Calculated properties

VYB4 (Pbam, orthorhombic) by r2SCAN → 4d orbital population per Y atom (occupied states) 2.1, Y 4d-band center vs. E_F (occupied states) -3.55 eV, 3d orbital population per V atom (occupied states) 3.8, V 3d-band center vs. E_F (occupied states) -2.21 eV, 2p orbital population per B atom (occupied states) 2.5, B 2p-band center vs. E_F (occupied states) -4.07 eV
NiMn3Sc2 (C2/m, monoclinic) by r2SCAN → 3d orbital population per Sc atom (occupied states) 1.9, Sc 3d-band center vs. E_F (occupied states) -1.60 eV, 3d orbital population per Mn atom (occupied states) 5.6, Mn 3d-band center vs. E_F (occupied states) -2.94 eV, 3d orbital population per Ni atom (occupied states) 8.8, Ni 3d-band center vs. E_F (occupied states) -2.03 eV
Tl4K3I8 (C2/m, monoclinic) by r2SCAN+rVV10 → 3p orbital population per K atom (occupied states) 6.0, K 3p-band center vs. E_F (occupied states) -13.33 eV, 6s orbital population per Tl atom (occupied states) 1.9, Tl 6s-band center vs. E_F (occupied states) -4.32 eV, 6p orbital population per Tl atom (occupied states) 1.0, 5p orbital population per I atom (occupied states) 5.4
turquoise (CuAl6(PO4)4(OH)8·4H2O) by r2SCAN+U → 3d orbital population per Cu atom (occupied states) 9.2, DOS-weighted average of E − E_VBM over occupied Cu 3d states -3.20 eV, 3p orbital population per Al atom (occupied states) 0.7, DOS-weighted average of E − E_VBM over occupied Al 3p states -4.88 eV, 1s orbital population per H atom (occupied states) 0.4, DOS-weighted average of E − E_VBM over occupied H 1s states -6.66 eV